First-principles data

We ran r2SCANh on Ag47IS24 in P2/m and found that its heat of formation is -0.14 eV per atom.

When MgMn3Pd4 in Fmmm is calculated with DFT-r2SCAN (remark: metallic, and in good metals electrons carry most of the heat), the ratio of bulk to shear moduli (K/G) is 2.15, the longitudinal sound velocity is 5.00 km s⁻¹, the shear sound velocity is 2.68 km s⁻¹, the Debye sound velocity vD is 3.00 km s⁻¹, the Debye temp. is 362 K and the minimum lattice contribution to the thermal conductivity is 0.95 W/(m·K).

When Ba2Pd5Ga4 in Fmmm is calculated with DFT-r2SCAN, the number of electrons in occupied 4p states per Ga atom is 2.2 and the occupied Ga 4p band centre relative to EF is -2.81 eV.

We ran r2SCAN+rVV10 on AuIn4S3 in Pmmn and found that its average QTAIM atomic volume of Au is 31.4 Å3, its average QTAIM atomic volume of In is 20.7 Å3 and its average QTAIM atomic volume of S is 26.5 Å3.